Crystal  Symmetry  Case  Functional  Strain energy per atom [meV/atom]  Mean biaxial stress (tension positive) [GPa]
Ga2Pt4ZrMg  Amm2, #38  +1% biaxial strain in the (001) plane  PET-OMAD-S (machine-learned potential)  1.759  1.595
ordered Mg0.5Cd0.5O  R-3m, #166  +2.4% biaxial strain in the (0001) plane  PET-OMAD-S (machine-learned potential)  9.806  5.568